Computed values

Compound & Space group & Theory & Result \\
\hline
CuGa$_{3}$Hf$_{2}$ & Cm, monoclinic & r²SCAN & worst-axis ρ$_{0λ}$ 25.4 ×10⁻¹⁶ Ω m² \\
AsCdISr & R$\bar{3}$m, rhombohedral & r2SCAN+rVV10 & average Bader charge of Sr 1.48 e; average Bader charge of Cd 0.49 e; average Bader charge of As -1.22 e; average Bader charge of I -0.76 e \\
Ga$_{2}$MnS$_{3}$Te & P1, triclinic & r²SCAN & absolute local spin moment on Mn including SOC 4.20 μ_B \\
RbAuBr3 & C2/m & HSE06 + spin-orbit coupling & 600 K intrinsic carrier concentration 3.9e+16 per cm³; 900 K intrinsic carrier concentration 8.7e+17 per cm³ \\